Task: estimate the HSE06+D3 result for B6O7N5H11 (space group P-1).
Answer: cell volume (58 atoms) 495.3 Å³

Task: estimate the SevenNet-l3i5 (machine-learned potential) result for monoclinic MgNa₄Si₂Se₆ (space group C2, no. 5).
Answer: cell volume (26 atoms) 634.9 Å³

Task: estimate the PET-MAD-S 1.6 (machine-learned potential) result for monoclinic WMgS₄ (space group P2/c, no. 13).
Answer: cell volume 242.8 Å³ and number of atoms in the cell 12

Q: What does PBE+D3(BJ) give for rhombohedral Ga₄Se₃S (space group R3m, no. 160)?
A: The cell volume (hexagonal axes) is 567.9 Å³ and the number of formula units Z is 3.